DFT results

With r2SCAN+rVV10, we obtain for HgUCl5 (mercury uranium chloride) (Imma) a unit cell volume of 971.6 Å³ and a number of formula units Z of 4.
With LDA, we obtain for w-BN (P63mc) a unit-cell volume (Z = 2) of 23.10 Å³.
With SevenNet-0 (machine-learned potential), we obtain for RuB2-type OsB2 a unit cell volume of 56.22 Å³ and a number of atoms in the cell of 6.
Calculations on BaRu2Sn intermetallic (R-3m) with SCAN+rVV10 yield a conventional cell volume (hexagonal axes) of 314.9 Å³ and a number of atoms in the cell of 12.
Calculations on RbSnH2 (rubidium tin hydride) (C2) with N12-SX yield a unit-cell volume of 467.4 Å³ and a number of formula units Z of 4.
Calculations on tetragonal Nb4N3 with PET-MAD-S 1.6 (machine-learned potential) yield a volume of the conventional unit cell of 167.4 Å³ and a number of formula units Z of 2.
Calculations on V3Cr3Ge2 (vanadium chromium germanide) (R32) with MS-B86bl yield a cell volume (hexagonal axes, Z = 3) of 298.1 Å³ and a volume per atom of 12.42 Å³.
With r2SCAN+rVV10, we obtain for Pb3Yb2SnTe6 (lead ytterbium tin telluride) (P3m1) a cell volume V of 394.4 Å³ and a number of formula units Z of 1.
Calculations on YScCdAg (F-43m) with optB88-vdW yield a cell volume V of 370.0 Å³ and a number of formula units Z of 4.
Calculations on Y4Te3Se4 (C2/m) with LDA yield a unit-cell volume (22 atoms) of 613.1 Å³ and a volume per atom of 27.87 Å³.
Calculations on Sn2MoS2Se4 (P3m1) with r2SCAN+rVV10 yield a conventional cell volume of 211.5 Å³, a number of formula units Z of 1 and a volume per atom of 23.49 Å³.
With r²SCAN, we obtain for Li2ZnO2 (F-43m) a volume of the conventional unit cell of 793.6 Å³ and a number of atoms in the cell of 80.
With GGA-PBEsol, we obtain for Lu4S5O (C2) a unit-cell volume (20 atoms) of 421.3 Å³.
Calculations on NdVZn5 intermetallic (Pnma) with GGA-PBE yield a unit-cell volume (28 atoms) of 486.4 Å³.
With vdW-DF2, we obtain for Ca2MgN6C6O6 (R-3) a cell volume V (hexagonal axes) of 666.9 Å³ and a number of formula units Z of 3.
With r2SCAN+rVV10, we obtain for C11H11N9O3 (P-1) a unit cell volume of 618.1 Å³ and a number of formula units Z of 2.